crystal, space group, case, method, result
monoclinic Mg4Pd2In5, "P2/m, no. 10", -, r2SCAN, Pd 4d partial density of states at the Fermi level per eV per Pd atom 0.13; In 5s partial density of states at the Fermi level per eV per In atom 0.087; In 5p partial density of states at the Fermi level per eV per In atom 0.42
In3Al2P4Sb, R3m, +1.5% biaxial strain in the (0001) plane, optB86b-vdW, calculated band gap 0.00 eV
orthorhombic NaGe3P3, "Pmc21, no. 26", -, HSE06 + SOC, intrinsic electrical conductivity in the a direction divided by the relaxation time at 900 K 0.00011 ×10¹⁸ per Ω m s; intrinsic σ/τ along b at 900 K 7.3e-05 ×10¹⁸ per Ω m s; intrinsic electrical conductivity in the c direction divided by the relaxation time at 900 K 0.00012 ×10¹⁸ per Ω m s
rhombohedral Al5P2As2Bi, "R3m, no. 160", -1% biaxial strain in the (0001) plane, PET-OMAD-S (machine-learned potential), cell volume per atom 23.0 A^3/atom
NiPd3Si4, P21/m, at 300 K, r2SCAN, median mean free path of heat-carrying phonons 41 nm; median phonon group velocity (heat-carrying modes) 2.9 km/s; thermal-conductivity-weighted median phonon lifetime 12 ps
cubic Ga8BiAs7, "F-43m, no. 216", -, r2SCAN, α_V/3 at room temperature 7.1 10⁻⁶/K; mean coefficient of linear thermal expansion from 300 to 1000 K 7.6 10⁻⁶/K; direction-averaged linear thermal expansivity at room temperature from a full quasi-harmonic calculation 7.3 10⁻⁶/K; mode-averaged Grüneisen parameter ⟨γ⟩ at room temperature 0.86; isochoric temperature derivative of pressure at room temperature 1.4 MPa/K; ΔV_ZP/V_static 0.38 % of volume
tetragonal Nb5Ga3, "I4/mcm, no. 140", -, r2SCAN, absorptive part of the interband relative permittivity at 0.5 eV 87; absorptive part of the interband relative permittivity at 0.75 eV 39; absorptive part of the interband relative permittivity at 1 eV 38; absorptive part of the interband relative permittivity at 1.25 eV 31; absorptive part of the interband relative permittivity at 1.5 eV 29; absorptive part of the interband relative permittivity at 2 eV 23
monoclinic BaLaF5, "C2/c, no. 15", -, r2SCAN shifted to the HSE06 gap, lowest photon energy with direct absorption coefficient α_dir ≥ 1 μm⁻¹ 9.39 eV; calculated optical absorption onset relative to E_g 0.12 eV; lowest photon energy with direct absorption coefficient α_dir ≥ 10 μm⁻¹ 9.52 eV; direct absorption coefficient at 589 nm 0.00 per μm; ideal solar cell efficiency for a 0.5 μm thick absorber with direct absorption only 0.0 %